Calculated properties

1. C15 LaNi2 (space group Fd-3m): PBEsol+DMFT Sommerfeld coefficient 3.483 mJ/(mol K²) [expt.: LaNi2 (phase not stated): Sommerfeld coefficient = 12.519 mJ/(mol K²) (low-temperature heat capacity)]
2. L12 TiPt3 (space group Pm-3m), +2% uniaxial strain along [111]: PBEsol+DMFT Sommerfeld coefficient 3.172 mJ/(mol K²)
3. VWAl (space group #63): PBEsol+DMFT Sommerfeld coefficient 3.180 mJ/(mol K²)
4. Ti₂RuFe₂IrGa₂ (space group #115): PBEsol+DMFT Sommerfeld coefficient 22.632 mJ/(mol K²)
5. delta′-Ti₂N: PBEsol+DMFT Sommerfeld coefficient 3.768 mJ/(mol K²)
6. Ni₂S (space group #63): PBEsol+DMFT Sommerfeld coefficient 11.961 mJ/(mol K²)
7. CoNi5 (space group C2/m), -1% biaxial strain in the (001) plane: PBEsol+DMFT Sommerfeld coefficient 133.50 mJ/(mol K²)
8. MoCu3Te4 (space group P-43m): PBEsol+DMFT Sommerfeld coefficient 22.088 mJ/(mol K²)
9. LaFe₂Ga₂ (space group #139): PBEsol+DMFT Sommerfeld coefficient 158.40 mJ/(mol K²)
10. HfNi₂Si₂ (space group #139): PBEsol+DMFT Sommerfeld coefficient 5.775 mJ/(mol K²)
11. MgNbCo₂ (space group #225), (110) surface, 4.2-Å-thick slab: PBEsol+DMFT Sommerfeld coefficient 16.248 mJ/(mol K²)
12. orthorhombic MnAl₆, -2.4% strain applied along the [010] axis: PBEsol+DMFT Sommerfeld coefficient 5.621 mJ/(mol K²)
13. TiAlC2 (space group P-6m2): PBEsol+DMFT Sommerfeld coefficient 6.732 mJ/(mol K²)
14. Sc₄CoZnGa₂ (space group #166): PBEsol+DMFT Sommerfeld coefficient 15.584 mJ/(mol K²)
15. NiPt₃Si₄Ge₄ (space group #123): PBEsol+DMFT Sommerfeld coefficient 10.91 mJ/(mol K²)
16. Nb5Ga2C3 (space group R-3m): PBEsol+DMFT Sommerfeld coefficient 7.61 mJ/(mol K²)
17. Nb₂MnRu (space group #225): PBEsol+DMFT Sommerfeld coefficient 18.632 mJ/(mol K²)
18. W2Ti (space group Cmcm): PBEsol+DMFT Sommerfeld coefficient 6.132 mJ/(mol K²)
19. FePdS₂ (space group #187), under uniaxial strain of -3% in the [0001] direction, other dimensions fixed: PBEsol+DMFT Sommerfeld coefficient 10.244 mJ/(mol K²)
20. Ni₂SnSb (space group #187): PBEsol+DMFT Sommerfeld coefficient 5.632 mJ/(mol K²)
21. Mn₃Fe₂Co₂ (space group #166): PBEsol+DMFT Sommerfeld coefficient 45.941 mJ/(mol K²)
22. Ti₂AlC MAX phase: PBEsol+DMFT Sommerfeld coefficient 3.384 mJ/(mol K²) [expt.: Sommerfeld coefficient = 4.6 mJ/(mol K²) (MAX phase, low-temperature heat capacity)]
23. cubic perovskite SrNbO₃: PBEsol+DMFT Sommerfeld coefficient 4.130 mJ/(mol K²)
24. CoTi₂S₄ (space group #12), (100) surface, 11.0-Å-thick slab: PBEsol+DMFT Sommerfeld coefficient 21.637 mJ/(mol K²)
25. NbSe₂ (space group #160): PBEsol+DMFT Sommerfeld coefficient 5.919 mJ/(mol K²) [expt.: NbSe2 (P63/mmc): Sommerfeld coefficient = 20.49 mJ/(mol K²)]
26. Ti₃Fe₃As₂P (space group #174): PBEsol+DMFT Sommerfeld coefficient 31.977 mJ/(mol K²)
27. CaIrCoSi₂ (space group #5): PBEsol+DMFT Sommerfeld coefficient 5.130 mJ/(mol K²)
28. Cr₈Co (space group #139): PBEsol+DMFT Sommerfeld coefficient 49.581 mJ/(mol K²)
29. V₄SnC₂Se (space group #187), (112̄0) surface, 4.6-Å-thick slab: PBEsol+DMFT Sommerfeld coefficient 14.288 mJ/(mol K²)
30. Nb₂Co₃Cu (space group #40): PBEsol+DMFT Sommerfeld coefficient 35.778 mJ/(mol K²)
31. HfZnPd₆ (space group #123): PBEsol+DMFT Sommerfeld coefficient 10.560 mJ/(mol K²)
32. Ti₃RhZn₂ (space group #99), (110) surface, 6.6-Å-thick slab: PBEsol+DMFT Sommerfeld coefficient 31.890 mJ/(mol K²)